DFT results

a learned potential gives Nb₆Co₇ μ phase an energy cost of the most favorable two-atom site exchange from a machine learning interatomic potential, in cells relaxed by that potential and not by DFT of 0.04 eV and an energy above the parent crystal of the most favorable other chemical ordering, from a machine-learning interatomic potential in cells optimized by it and not by DFT (smallest cells, or any if clearly below the parent) of 74 meV/atom.